formula, space group, functional, result
monoclinic KNaSnS2, "C2/m, monoclinic", r2SCAN+rVV10 shifted to the HSE06 gap, refractive index at 589 nm (perpendicular to the bc plane) 2.27; refractive index at 589 nm (along b) 2.41; refractive index at 589 nm (along c) 2.49
TlAgCeBr6, P-31c, r2SCAN+rVV10 shifted to the HSE06 gap, refractive index at 589 nm (across c) 1.92; refractive index at 589 nm (along c) 1.97
IrBr3, C2/m, r2SCAN+rVV10 shifted to the HSE06 gap, refractive index at 589 nm (nearly perpendicular to the ab plane) 2.37; refractive index at 589 nm (at 3° from a) 2.59; refractive index at 589 nm (along b) 2.60
monoclinic CrSnF4, "C2/c, monoclinic", r2SCAN+U shifted to the HSE06 gap, refractive index at 589 nm (at 17° from a) 1.79; refractive index at 589 nm (along b) 1.79; refractive index at 589 nm (at 55° from c) 1.81
monoclinic K2Te2O5 (potassium ditellurite), "P2_1/c, monoclinic", r2SCAN shifted to the HSE06 gap, refractive index at 589 nm (at 23° from a) 1.88; refractive index at 589 nm (along b) 1.91; refractive index at 589 nm (at 27° from c) 1.97
KIBr, I4/mmm, r2SCAN+rVV10 shifted to the HSE06 gap, refractive index at 589 nm (across c) 1.69; refractive index at 589 nm (along c) 3.15
monoclinic Rb3TlPa2Se6, "C2/m, monoclinic", r2SCAN+rVV10 shifted to the HSE06 gap, refractive index at 589 nm (at 30° from c) 2.21; refractive index at 589 nm (along b) 2.40; refractive index at 589 nm (at 45° from a) 2.50
tetragonal PaI4Cl, "I4/m, tetragonal", r2SCAN+rVV10 shifted to the HSE06 gap, refractive index at 589 nm (across c) 2.58; refractive index at 589 nm (along c) 2.11
monoclinic AcFeN3, "C2/m, monoclinic", r2SCAN shifted to the HSE06 gap, refractive index at 589 nm (along b) 2.78; refractive index at 589 nm (at 13° from a) 3.26; refractive index at 589 nm (at 22° from c) 4.41
rhombohedral SrTcF6, "R-3m, rhombohedral", r2SCAN shifted to the HSE06 gap, refractive index at 589 nm (across c) 1.61; refractive index at 589 nm (along c) 1.65
monoclinic K4N2Br3, "C2/c, monoclinic", r2SCAN+rVV10 shifted to the HSE06 gap, refractive index at 589 nm (at 31° from c) 1.55; refractive index at 589 nm (along b) 1.58; refractive index at 589 nm (at 34° from a) 1.61
triclinic C4H5AgN4S2, "P-1, triclinic", r2SCAN+rVV10 shifted to the HSE06 gap, refractive index at 589 nm (at 38° from b) 1.70; refractive index at 589 nm (at 24° from a) 1.99; refractive index at 589 nm (at 30° from c) 2.14
monoclinic Hg3GeTe2F6, "C2/m, monoclinic", r2SCAN+rVV10 shifted to the HSE06 gap, refractive index at 589 nm (at 24° from a) 2.33; refractive index at 589 nm (along b) 2.58; refractive index at 589 nm (at 34° from c) 2.67
monoclinic Na3ErSc2Se6, "C2/m, monoclinic", r2SCAN shifted to the HSE06 gap, refractive index at 589 nm (perpendicular to the ab plane) 2.45; refractive index at 589 nm (along b) 2.71; refractive index at 589 nm (along a) 2.71
monoclinic Rb3Pb2NpS6, "C2/m, monoclinic", r2SCAN+rVV10 shifted to the HSE06 gap, refractive index at 589 nm (nearly perpendicular to the ab plane) 2.49; refractive index at 589 nm (at 25° from a) 2.82; refractive index at 589 nm (at 23° from b) 2.91
RbAgSrCl4, P21/m, r2SCAN+rVV10 shifted to the HSE06 gap, refractive index at 589 nm (along b) 1.71; refractive index at 589 nm (at 46° from c) 1.73; refractive index at 589 nm (at 27° from a) 1.76